{"formula": "fluoborite (Mg3(BO3)F3)", "case": "for T = 600 K", "xc": "r²SCAN", "median speed (heat carriers along the best direction) [km/s]": 3.0, "median lifetime (heat carriers along the best direction) [ps]": 2.3}
{"formula": "tetragonal Ba1 Ca1 Mn2 O5", "sg": "P4/mmm", "case": "for T = 300 K", "xc": "r²SCAN+U", "median speed (heat carriers along the worst direction) [km/s]": 2.2, "median lifetime (heat carriers along the worst direction) [ps]": 10}
{"formula": "monoclinic K1 O3 Pd1 Pr1", "sg": "C2/m", "case": "for T = 300 K", "xc": "r²SCAN", "median speed (heat carriers along the worst direction) [km/s]": 1.7, "median lifetime (heat carriers along the worst direction) [ps]": 14}
{"formula": "monoclinic manganese(IV) carbonate", "sg": "P21/c", "case": "for T = 300 K", "xc": "r²SCAN+U", "median speed (heat carriers along the best direction) [km/s]": 3.3, "median lifetime (heat carriers along the best direction) [ps]": 7.3}
{"formula": "monoclinic As1 La1 P4", "sg": "P21/m", "case": "for T = 300 K", "xc": "r²SCAN", "median speed (heat carriers along the worst direction) [km/s]": 1.5, "median lifetime (heat carriers along the worst direction) [ps]": 18}
{"formula": "Mg2Pd3O8", "sg": "C2/m", "case": "at 600 K", "xc": "r²SCAN", "median speed (heat carriers along the worst direction) [km/s]": 2.4, "median lifetime (heat carriers along the worst direction) [ps]": 18}
{"formula": "trigonal F1 Rh1 Se1", "sg": "P3m1", "case": "for T = 600 K", "xc": "r²SCAN+rVV10", "median speed (heat carriers along the best direction) [km/s]": 2.4, "median lifetime (heat carriers along the best direction) [ps]": 5.4}
{"formula": "rhombohedral indium monotelluride", "sg": "R-3m", "case": "for T = 600 K", "xc": "r²SCAN+rVV10", "median speed (heat carriers along the worst direction) [km/s]": 0.82, "median lifetime (heat carriers along the worst direction) [ps]": 30}
{"formula": "orthorhombic Cs1 Hg1 Nd1 Se3", "sg": "Cmcm", "case": "for T = 300 K", "xc": "r²SCAN+rVV10", "median speed (heat carriers along the best direction) [km/s]": 1.2, "median lifetime (heat carriers along the best direction) [ps]": 7.8}
{"formula": "triclinic Ag1 F6 Sn1", "sg": "P-1", "case": "for T = 300 K", "xc": "r²SCAN", "median speed (heat carriers along the worst direction) [km/s]": 1.6, "median lifetime (heat carriers along the worst direction) [ps]": 4.2}
{"formula": "triclinic Cl3 Cr1 Rb1", "sg": "P-1", "case": "for T = 300 K", "xc": "r²SCAN+U+rVV10", "median speed (heat carriers along the worst direction) [km/s]": 1.4, "median lifetime (heat carriers along the worst direction) [ps]": 2.8}
{"formula": "tetragonal germanium dioxide", "sg": "I-4m2", "case": "for T = 600 K", "xc": "r²SCAN", "median speed (heat carriers) [km/s]": 2.6}